Calculated properties

CoNa6S4 [P63mc, hexagonal] by r2SCAN meta-GGA => E_hull 0.0 meV per atom, energy of cohesion 3.24 eV/atom, density 2.32 g/cc
Ag6AtCl5 [C2/m, monoclinic] by r2SCAN meta-GGA => E_hull 21 meV per atom, density 6.24 g/cc, DFT+SOC formation energy -0.525 eV/atom